Calculated properties

| Formula | Space group | Theory | Im ε_inter at ħω = 3 eV | Im ε_inter at ħω = 5 eV |
|---|---|---|---|---|
| YScGa6 | P-6m2, No. 187 | r2SCAN | 20 | 8.8 |